{"compound": "Hg3In3As2PSe3", "space_group": "Cm", "method": "AM05", "remark": "doubtful: it includes the strain energy of another functional's geometry", "HgInAsSe–HgInPSe mixing energy (R3m endmembers as reference) [meV per atom]": 0.191}